LiCaMoF6 (P42nm) was studied in DFT-HSE06, where its magnitude of the largest Mo magnetic moment within atomic spheres equals 1.76 μB.
monoclinic Cs$_{3}$Bi$_{2}$P$_{3}$S$_{12}$ (P2$_{1}$/c) was studied in r²SCAN+rVV10, where its ΔH$_{f}$ equals -0.8 eV/atom.